DFT results

When CrLi2O4Ti (space group Pnma, no. 62) is calculated with r2SCAN+U, the nearest neighbours (Cr–O) is 1.98 Å, the nearest neighbours (Ti–O) is 2.01 Å and the nearest neighbours (Li–O) is 2.09 Å.

We ran GGA-PBEsol on HgLiRbSe2 (space group I-4m2, no. 119) and found that its hole mass (harmonic mean over directions) is 0.256 m_e.

We ran HSE on CuNi2Ti3(PO4)6 (space group P1) and found that its calculated band gap is 3.42 eV.

We ran r²SCAN on FePTa (space group Pnma, no. 62) and found that its states at Fermi level with spin-orbit coupling is 0.23 per eV per atom and its cohesive energy with spin-orbit coupling is 5.90 eV/atom.

When selenium-site bismuth in CdCu2S2Se2Sn (space group Fmm2, no. 42) (1/8 substitution) is calculated with GGA-PBEsol, the substitution energy is 1.70 eV.

When fcc Au (111)/β-PbF2 (111), coincidence cell 3 is calculated with r2SCAN+rVV10, the shortest distance across is 2.66 Å and the interface dipole is 0.274 eV.

When calcium-site lithium in scheelite calcium wolframate (at the chemical potential limit most favorable to the defect) is calculated with r2SCAN with HSE06 band edges (remark: further charges may be stable), the formation energy with Fermi level at valence band top (charge +1) is 3.28 eV, the formation energy with Fermi level at valence band top (charge 0) is 2.57 eV and the formation energy with Fermi level at valence band top (charge -1) is 3.48 eV.

When Be2SSe (space group I-42d, no. 122) is calculated with r²SCAN, the energy above hull is 10 meV/atom, the cohesive energy is 4.34 eV/atom and the density is 3.40 g/cm³.